Computed values

compound; symmetry; functional; remark; result
monoclinic BaCuO2; P2_1/m, monoclinic; MACE-MPA-0 (machine-learned potential); -; "conventional cell volume (Z = 2) 135.8 Å³; volume per atom 16.97 Å³"
CuZn; Pmmn; SevenNet-l3i5 (machine-learned potential); -; "unit cell volume 52.32 Å³; number of formula units Z 2; volume per atom 13.08 Å³"
monoclinic Ga5N2PSbAs; Cm, monoclinic; optB88-vdW; -; "cell volume (Z = 2) 377.9 Å³; volume per atom 18.89 Å³"
tetragonal Lu4Mn3O12; I4/mmm, tetragonal; PBE+U; -; "cell volume V (38 atoms) 436.2 Å³; volume per atom 11.48 Å³"
triclinic WTa2; P-1, triclinic; DFT-r2SCAN; -; cell volume (Z = 2) 103.2 Å³
orthorhombic In4N2AsSb; Pmm2, orthorhombic; DFT-r2SCAN; -; "conventional cell volume (8 atoms) 180.5 Å³; volume per atom 22.57 Å³"
monoclinic Ta2CrMo2Fe; C2/m, monoclinic; DFT-PBEsol; -; unit-cell volume (Z = 2) 178.4 Å³
orthorhombic SrPb2F6; Immm, orthorhombic; SevenNet-0 (machine-learned potential); -; unit cell volume (18 atoms) 315.2 Å³
MgSiAs2; Pna21; PET-MAD-S 1.6 (machine-learned potential); -; "volume of the unit cell 377.2 Å³; number of atoms in the cell 16; volume per atom 23.58 Å³"
cubic Co3O4; -; DFT-r2SCAN; doubtful; "unit cell volume 560.1 Å³; number of formula units Z 8"
trigonal Ca3Cu2Be2P4; P-3m1, trigonal; DFT-r2SCAN; -; unit cell volume (11 atoms) 192.7 Å³
orthorhombic CaMgAsCl; Pmm2, orthorhombic; MS2; -; "conventional cell volume 97.47 Å³; number of atoms in the cell 4"
rhombohedral InGaSb2; R3m, rhombohedral; DFT-PBEsol; -; "unit cell volume (hexagonal axes) 757.9 Å³; number of formula units Z 6; volume per atom 31.58 Å³"
InMo; P4/nmm; DFT-PBEsol; -; "cell volume V 74.32 Å³; number of formula units Z 2"
orthorhombic Ba3Sb2; Pnma, orthorhombic; r2SCAN+rVV10; -; "volume of the unit cell 866.6 Å³; number of atoms in the cell 20"
AgBe2AlS4; I-4; DFT-r2SCAN; -; unit cell volume (16 atoms) 279.5 Å³